r2SCAN gives Ba3Mg4In2 (C2/m, #12) a C_abs/V of a small sphere in water (400–700 nm) of 24 μm²/μm³ and a C_abs/V of a small sphere in water (700–1350 nm) of 6.6 μm²/μm³.
r2SCAN gives NdOs4As12 (Im-3, #204) a C_abs/V of a small sphere in water (400–700 nm) of 6.4 μm²/μm³ and a C_abs/V of a small sphere in water (700–1350 nm) of 1.9 μm²/μm³.
r2SCAN gives La3Zn2In (Cmmm, #65) a C_abs/V of a small sphere in water (400–700 nm) of 19 μm²/μm³ and a C_abs/V of a small sphere in water (700–1350 nm) of 4.6 μm²/μm³.
r2SCAN predicts that SrAu5 (R32, #155) has a C_abs/V of a small sphere in water (400–700 nm) of 30 μm²/μm³ and a C_abs/V of a small sphere in water (700–1350 nm) of 3.8 μm²/μm³.
r2SCAN gives Ca4Ag2ZnIn (R-3m) a C_abs/V of a small sphere in water (400–700 nm) of 36 μm²/μm³ and a C_abs/V of a small sphere in water (700–1350 nm) of 4.8 μm²/μm³.
r2SCAN+rVV10 gives BaNiAs (Pnma, #62) a C_abs/V of a small sphere in water (400–700 nm) of 19 μm²/μm³ and a C_abs/V of a small sphere in water (700–1350 nm) of 5.6 μm²/μm³.
r2SCAN gives Y3Rh9Si2Sb3 (P-62m, #189) a C_abs/V of a small sphere in water (400–700 nm) of 16 μm²/μm³ and a C_abs/V of a small sphere in water (700–1350 nm) of 5.2 μm²/μm³.
r2SCAN predicts that La4Pd3Al (Pmm2) has a C_abs/V of a small sphere in water (400–700 nm) of 22 μm²/μm³ and a C_abs/V of a small sphere in water (700–1350 nm) of 6.1 μm²/μm³.
r2SCAN predicts that SrAg2Sn2 (I4/mmm, #139) has a C_abs/V of a small sphere in water (400–700 nm) of 26 μm²/μm³ and a C_abs/V of a small sphere in water (700–1350 nm) of 3.9 μm²/μm³.
r2SCAN predicts that SrCu2AlSi (Imm2, #44) has a C_abs/V of a small sphere in water (400–700 nm) of 17 μm²/μm³ and a C_abs/V of a small sphere in water (700–1350 nm) of 7.1 μm²/μm³.
r2SCAN gives CuAuGa4 (P4/mmm, #123) a C_abs/V of a small sphere in water (400–700 nm) of 8.7 μm²/μm³ and a C_abs/V of a small sphere in water (700–1350 nm) of 3.3 μm²/μm³.
r2SCAN gives Ca3Ga3Al (C2/m, #12) a C_abs/V of a small sphere in water (400–700 nm) of 17 μm²/μm³ and a C_abs/V of a small sphere in water (700–1350 nm) of 5.9 μm²/μm³.
r2SCAN gives Sr2Au4In3 (Cmce, #64) a C_abs/V of a small sphere in water (400–700 nm) of 19 μm²/μm³ and a C_abs/V of a small sphere in water (700–1350 nm) of 3.1 μm²/μm³.
r2SCAN predicts that Y2Rh2Sb (Immm) has a C_abs/V of a small sphere in water (400–700 nm) of 14 μm²/μm³ and a C_abs/V of a small sphere in water (700–1350 nm) of 6.6 μm²/μm³.
r2SCAN gives CaNi4Cu8 (I4/mmm, #139) a C_abs/V of a small sphere in water (400–700 nm) of 18 μm²/μm³ and a C_abs/V of a small sphere in water (700–1350 nm) of 5.2 μm²/μm³.
r2SCAN predicts that Ca2PdCu4Ge3 (P-4m2, #115) has a C_abs/V of a small sphere in water (400–700 nm) of 27 μm²/μm³ and a C_abs/V of a small sphere in water (700–1350 nm) of 5.6 μm²/μm³.
r2SCAN predicts that Mg3PdSn (Pmma, #51) has a C_abs/V of a small sphere in water (400–700 nm) of 12 μm²/μm³ and a C_abs/V of a small sphere in water (700–1350 nm) of 4.0 μm²/μm³.
r2SCAN gives Ag2Zn7Al2 (C2/m, #12) a C_abs/V of a small sphere in water (400–700 nm) of 7.1 μm²/μm³ and a C_abs/V of a small sphere in water (700–1350 nm) of 2.4 μm²/μm³.
r2SCAN gives Ta6Mn5Ru (Immm, #71) a C_abs/V of a small sphere in water (400–700 nm) of 6.8 μm²/μm³ and a C_abs/V of a small sphere in water (700–1350 nm) of 2.3 μm²/μm³.
r2SCAN gives CaYRhGa (Amm2, #38) a C_abs/V of a small sphere in water (400–700 nm) of 20 μm²/μm³ and a C_abs/V of a small sphere in water (700–1350 nm) of 5.5 μm²/μm³.
r2SCAN gives La2ScMgO (P4/mmm, #123) a C_abs/V of a small sphere in water (400–700 nm) of 22 μm²/μm³ and a C_abs/V of a small sphere in water (700–1350 nm) of 6.3 μm²/μm³.
r2SCAN gives Hf3B2Bi (P6_3/mmc, #194) a C_abs/V of a small sphere in water (400–700 nm) of 17 μm²/μm³ and a C_abs/V of a small sphere in water (700–1350 nm) of 4.0 μm²/μm³.
r2SCAN+rVV10 predicts that KSn2P2 (R-3m) has a C_abs/V of a small sphere in water (400–700 nm) of 7.3 μm²/μm³ and a C_abs/V of a small sphere in water (700–1350 nm) of 4.4 μm²/μm³.
r2SCAN predicts that SrAlSi (P6_3/mmc, #194) has a C_abs/V of a small sphere in water (400–700 nm) of 12 μm²/μm³ and a C_abs/V of a small sphere in water (700–1350 nm) of 12 μm²/μm³.
r2SCAN gives ScFe2BP (I4mm, #107) a C_abs/V of a small sphere in water (400–700 nm) of 16 μm²/μm³ and a C_abs/V of a small sphere in water (700–1350 nm) of 5.2 μm²/μm³.
r2SCAN gives Pt5CdSb (P4/mmm, #123) a C_abs/V of a small sphere in water (400–700 nm) of 14 μm²/μm³ and a C_abs/V of a small sphere in water (700–1350 nm) of 3.5 μm²/μm³.
r2SCAN predicts that CaIr2Si2 (P4/nmm, #129) has a C_abs/V of a small sphere in water (400–700 nm) of 20 μm²/μm³ and a C_abs/V of a small sphere in water (700–1350 nm) of 5.8 μm²/μm³.
r2SCAN gives SrYGa4 (I-4m2, #119) a C_abs/V of a small sphere in water (400–700 nm) of 16 μm²/μm³ and a C_abs/V of a small sphere in water (700–1350 nm) of 8.2 μm²/μm³.
r2SCAN predicts that ScTiPt6 (P4/mmm, #123) has a C_abs/V of a small sphere in water (400–700 nm) of 7.1 μm²/μm³ and a C_abs/V of a small sphere in water (700–1350 nm) of 2.7 μm²/μm³.
r2SCAN predicts that RhRuTe4 (P2_1/c, #14) has a C_abs/V of a small sphere in water (400–700 nm) of 7.7 μm²/μm³ and a C_abs/V of a small sphere in water (700–1350 nm) of 2.7 μm²/μm³.
r2SCAN gives YAgAu (P4/nmm) a C_abs/V of a small sphere in water (400–700 nm) of 17 μm²/μm³ and a C_abs/V of a small sphere in water (700–1350 nm) of 7.0 μm²/μm³.
r2SCAN predicts that Sr2Ir4SnGe3 (P-4m2) has a C_abs/V of a small sphere in water (400–700 nm) of 22 μm²/μm³ and a C_abs/V of a small sphere in water (700–1350 nm) of 5.4 μm²/μm³.